{"formula": "BaFeRuO6", "sg": "P312, #149", "xc": "HSE06", "maximum absolute local magnetic moment on Fe (atomic-sphere integration) [μB]": 3.95, "maximum absolute local magnetic moment on Ru (atomic-sphere integration) [μB]": 0.52}
{"formula": "BaLaCuCoO5", "sg": "P4mm, #99", "xc": "HSE06", "maximum absolute local magnetic moment on Co (atomic-sphere integration) [μB]": 2.79, "maximum absolute local magnetic moment on Cu (atomic-sphere integration) [μB]": 0.69, "maximum absolute local magnetic moment on O (atomic-sphere integration) [μB]": 0.34}